DFT results

At the r2SCAN+rVV10 level, Ba2ZnTe2F2 (P-4m2) shows an E(VB) − E(VB−1) of 0.00 eV. At the r2SCAN+rVV10 level, Rb2PdI2Cl2 (Pmm2) shows an E(VB) − E(VB−1) of 0.03 eV. According to r2SCAN, K3P6N11 (P4132) has an E(VB) − E(VB−1) of 0.18 eV. According to r2SCAN, MgAl2TeS6 (C2/c) has an E(VB) − E(VB−1) of 0.00 eV. At the r2SCAN+rVV10 level, YInTe2 (P3m1) shows an E(VB) − E(VB−1) of 0.79 eV. At the r2SCAN level, AgPdO2 (C2/m) shows an E(VB) − E(VB−1) of 0.42 eV. According to r2SCAN, Mg2PSe (Cm) has an E(VB) − E(VB−1) of 0.43 eV. At the r2SCAN level, weberite-type Nd3NbO7 (Cmcm) shows an E(VB) − E(VB−1) of 0.07 eV. According to r2SCAN, Na2LiMgH5 (Cmc21) has an E(VB) − E(VB−1) of 0.20 eV. According to r2SCAN, FrCu3O2 (P-3m1) has an E(VB) − E(VB−1) of 0.00 eV. According to r2SCAN, RbReF8 (P4/nmm) has an E(VB) − E(VB−1) of 0.00 eV. According to r2SCAN+rVV10, CsBaNbS4 (P21/m) has an E(VB) − E(VB−1) of 0.03 eV. At the r2SCAN level, Cs3Pb2PaO6 (P-3m1) shows an E(VB) − E(VB−1) of 0.19 eV. At the r2SCAN+rVV10 level, Ba2ZnAs2 (Ibam) shows an E(VB) − E(VB−1) of 0.00 eV. According to r2SCAN+rVV10, ZnRe2O8 (P-3m1) has an E(VB) − E(VB−1) of 0.00 eV. At the r2SCAN+rVV10 level, Rb2AgAsS4 (Fddd) shows an E(VB) − E(VB−1) of 0.00 eV.